Q: What does r²SCAN+U give for YVF5 (C2/c) (at 300 K)?
A: The a-axis κph within one 100 nm crystallite is 4.2 W m-1 K-1, the intragranular κ_lat along the b axis (grain size 100 nm) is 2.1 W m-1 K-1 and the lattice contribution to the thermal conductivity along c within one grain of size 100 nm is 2.7 W m-1 K-1.